1. In3AlGaP2As3 (Pm), -0.8% uniaxial strain along [001]: r2SCAN meta-GGA computed band gap 0.72 eV
2. AgAu7In2Sb2 (C2/m): r2SCAN meta-GGA states at the Fermi level 0.34 per eV per atom
3. In6PdBa (No. 123): r2SCAN meta-GGA formation energy -0.49 eV per atom
4. W2Mo2SeTe7 (P3m1), +2% uniaxial strain along [1-100]: rev-vdW-DF2 hole mass (harmonic mean over directions) 1.353 m_e, energy relative to the unstrained cell 3.694 meV/atom, uniaxial stress, positive in tension 2.408 GPa
5. SnSc4CsO2Te2 (No. 164): r2SCAN meta-GGA net magnetic moment 0.00 μB per atom
6. Cu2HgSiSe2S2 (Fmm2), N on S's site: r2SCAN with HSE06 band edges transition level above valence band (0/-1) 0.04 eV, transition level below conduction band (0/-1) 1.28 eV
7. RuTa2(101) slab (No. 139), outermost layer Ta, subsurface Ru: r2SCAN meta-GGA surface energy 2.92 J/m²
8. Nb12Zr2Sc (No. 139): r2SCAN meta-GGA volume 19.2 Å³ per atom
9. La2Ir5B4 (Fmmm): r2SCAN meta-GGA formation energy -0.81 eV per atom
10. SnIrSr2N (No. 123): r2SCAN meta-GGA computed band gap 0.00 eV
11. Ba3As2O8(01-12)/Si(100), fit 2: r2SCAN+rVV10 work of separation 1.07 J/m², shortest distance across 1.73 Å, interface dipole -2.05 eV
12. MgZn2(AsO4)2 (P21/c): HSE06 hybrid DFT electronic permittivity 2.83, refractive index 1.68, birefringence 0.052, reflectance below the gap 0.064, electronic polarisability 15.5 Å³ per formula unit